Simulation summary

[r2SCAN] TiIn₂ in P4/mmm, no. 123: density of states at the Fermi level = 0.47 per eV per atom
[PBEsol] Fe12CoGe3 in Pm-3m: majority-spin plasma energy = 2.6 eV, N(EF) for majority spin = 0.27 per eV per atom, λep for majority-spin carriers = 0.17, majority-spin transport electron-phonon coupling constant = 0.17, minority-spin plasma energy = 1.9 eV, Fermi-level DOS of minority-spin electrons = 0.90 per eV per atom